Calculated properties

CsVH2Cl8 (space group C2/m) was studied in HSE06, where its theoretical direct band gap equals 1.83 eV and its theoretical Eg (with SOC) equals 1.81 eV.
Within r2SCAN, Pd3La4Si (space group #25) is found to have an absorptive part of the interband relative permittivity at 0.5 eV of 44, an absorptive part of the interband relative permittivity at 0.75 eV of 37, an absorptive part of the interband relative permittivity at 1 eV of 31, an absorptive part of the interband relative permittivity at 1.25 eV of 28, an absorptive part of the interband relative permittivity at 1.5 eV of 25 and an absorptive part of the interband relative permittivity at 2 eV of 15.
MnFe4Pt2Ni3 (space group P4mm) was studied in PBEsol, where its formation energy equals -0.06 eV per atom.
Within PBEsol, Pt3Ir2Co5 (space group P3m1) (+0.75% biaxial strain in the (0001) plane) (remark: doubtful) is found to have an elastic strain energy of 2.071 meV per atom.
Within r2SCAN shifted to the HSE06 gap, PuGdO4 (space group #141) is found to have a no(589 nm) of 2.88 and a c-axis refractive index at 589 nm of 3.45.
Within r2SCAN, the (111) surface of HfSi (space group #63) (remark: on (111), with the saddle 0.02 eV below the gas) is found to have a r2SCAN NH3(g) dissociative chemisorption barrier of 0.00 eV.
MoLa3O6 (space group #148) (for T = 600 K) was studied in r2SCAN+U, where its cubic-to-harmonic force ratio in percent at classical thermal displacements equals 22, its percent of heat-carrying phonon scattering due to four-phonon processes equals 6 and its percent of lattice heat conduction due to interband phonon tunneling equals 15.
Mn9Nb2Sc (space group #12) was studied in r2SCAN, where its Nb NQCC (absolute value) equals 15.0 MHz and its highest pure quadrupole resonance frequency of niobium equals 2.33 MHz.
Al8Ag2Ni3Rh3 (space group #123) was studied in HSE06, where its D(E) averaged from about 0.4 eV below to about 0.4 eV above EF equals 0.284 states/eV per atom.
81Y2O3–19Al2O3 glass (mol%) was studied in r2SCAN+rVV10 (remark: a learned potential made the glass; this method failed its lab check; its conductivities tend to be low), where its Allen-Feldman thermal conductivity at 300 K equals 0.904 W/mK and its thermal diffusivity κ/(ρc) at 300 K equals 0.389 mm²/s.
Within r2SCAN+rVV10, tungsten carbide (10-10) (P-6m2)/barium oxide (100) (Fm-3m) is found to have a closest atomic contact across the interface of 3.12 Å and an interface dipole barrier of 2.07 eV.
Within PBEsol+D3(BJ), AlIn5P4Sb2 (space group #25) is found to have a theoretical band gap of 0.00 eV.
Within HSE06+D3, Te4O6ClF3 (space group P1) (remark: doubtful: the cell and its end members may not have kept one structure) is found to have an E_mix (ref. Te2O3F2 and Te2O3Cl2, both P-1) of 16.16 meV per atom.
a stack of two InGaS3 monolayers was studied in r2SCAN+rVV10, where its kn equals 44.4 GPa/nm, its in-plane interlayer spring constant per unit area (k∥) equals 11.4 GPa/nm and its gap between the layers' outermost nuclei equals 2.497 Å.
Within r2SCAN+rVV10, indium monoselenide (0001) (R3m)/silica (001) (I-42d) is found to have a work of interfacial separation of 0.68 J/m2, a closest atomic contact across the interface of 2.08 Å and an interface dipole barrier of -2.15 eV.
the Si3Ge–amorphous Y0.9La0.1O1.5 interface was studied in r2SCAN with hybrid band edges (remark: a learned potential made the glass; this method failed its lab check), where its conduction band offset (Y0.9La0.1O1.5 relative to Si3Ge) equals 1.807 eV and its valence band offset (barrier for holes) equals 2.84 eV.
Within r2SCAN, Li2GeSe3 (space group #38) is found to have a mass density of 4.06 g/cm^3, an energy relative to the most stable decomposition products of 4 meV per atom and an atomization energy per atom of 3.34 eV per atom.
a Hf3Ge2 contact to cadmium selenide (0001) was studied in r2SCAN, where its interface energy per unit area equals 0.01 J/m2.
Within PBEsol, GaAlIn2Te4 (space group #8) is found to have a reflectivity at 589 nm of 50.48 %, an index of refraction at 589 nm of 4.822, an extinction coefficient k at 589 nm of 2.248, an index of refraction at 193 nm of 1.002 and an extinction coefficient k at 193 nm of 2.308.
Li3RaAs2 (space group C2/m) was studied in r2SCAN, where its conduction-band effective mass equals 0.63 m₀.
Co2RuScC (space group #123) (under biaxial strain of -2% in the (001) plane) was studied in PBEsol+SOC, where its theoretical band gap equals 0.00 eV.
GaInCu2Pd2Ti2 (space group #115) was studied in r2SCAN, where its N(EF) equals 0.47 per eV per atom.
Within r2SCAN with HSE06 band edges, a Sn(In) center in orthorhombic perovskite InPrO3 (defect formation energy minimized over growth conditions) (remark: further charges may be stable) is found to have a midgap formation energy of -0.67 eV.
Within r2SCAN, Ga2AgPd2Sc (space group #164) is found to have a cell volume per atom of 16.4 A^3/atom.